Formula & Space group & Functional & Cp at 300 K (PBEsol) [J/(mol K)] \\
\hline
Hg4SbTe3 & P-43m & PBEsol, quasi-harmonic to first order, at constant pressure, with the electrons' part, if any & 199.2 \\
PrB2C2 & I4/mcm & PBEsol, quasi-harmonic to first order, at constant pressure & 73.0 \\
D024 Pt3Ti & - & PBEsol, quasi-harmonic to first order, at constant pressure, with the electrons' part, if any & 98.4 \\
CuSi2P3 & Imm2 & PBEsol, quasi-harmonic to first order, at constant pressure & 124.8 \\
MgPr2Ge2 & P4/mbm & PBEsol, quasi-harmonic to first order, at constant pressure, with the electrons' part, if any & 123.0 \\
Ga5Zn2Au4Ca3 & Immm & PBEsol, quasi-harmonic to first order, at constant pressure, with the electrons' part, if any & 353 \\
Ca4Rh6InP6 & Im-3m & PBEsol, quasi-harmonic to first order, at constant pressure, with the electrons' part, if any & 394 \\
Zn4Ag2NiYb2 & Cm & PBEsol, quasi-harmonic to first order, at constant pressure, with the electrons' part, if any & 231.3 \\
Zr2CN & P4/mmm & PBEsol, quasi-harmonic to first order, at constant pressure & 78.4 \\
ThSi2 & P6/mmm & PBEsol, quasi-harmonic to first order, at constant pressure & 69.9 \\
Bi3HgZr5 & P63/mcm & PBEsol, quasi-harmonic to first order, at constant pressure, with the electrons' part, if any & 224.1 \\
ZrPdP & Pnma & PBEsol, quasi-harmonic to first order, at constant pressure, with the electrons' part, if any & 71.4 \\
barium metatantalate (BaTa2O6) & Pbam & PBEsol, quasi-harmonic to first order, at constant pressure, with the electrons' part, if any & 176.4 \\
Mn2LuB6 & Immm & PBEsol, quasi-harmonic to first order, at constant pressure, with the electrons' part, if any & 147.6 \\
AgCsTeBr & P4/nmm & PBEsol, quasi-harmonic to first order, at constant pressure, with the electrons' part, if any & 102.4 \\
Ti7Hf6B16 & Imm2 & PBEsol, quasi-harmonic to first order, at constant pressure & 536 \\
PbRhLi2 & F-43m & PBEsol, quasi-harmonic to first order, at constant pressure, with the electrons' part, if any & 93.2 \\
beta-Ir2PrSi2 & - & PBEsol, quasi-harmonic to first order, at constant pressure & 116.5 \\
YZrSb & I4/mmm & PBEsol, quasi-harmonic to first order, at constant pressure, with the electrons' part, if any & 74.7 \\
AlNi4B4 & Immm & PBEsol, quasi-harmonic to first order, at constant pressure, with the electrons' part, if any & 177.3 \\
Zn2MgEr & Fm-3m & PBEsol, quasi-harmonic to first order, at constant pressure, with the electrons' part, if any & 98.4 \\
SnCs3F5 & Pm & PBEsol, quasi-harmonic to first order, at constant pressure, with the electrons' part, if any & 225.0 \\
MoZrP & P-62m & PBEsol, quasi-harmonic to first order, at constant pressure & 67.8 \\
In4Pd4Li3 & Pm & PBEsol, quasi-harmonic to first order, at constant pressure & 265 \\